Computed values

With r²SCAN, we obtain for monoclinic FePtGe2 (iron platinum germanide) [C2/m, monoclinic] an atomic volume of 15.4 Å3/atom.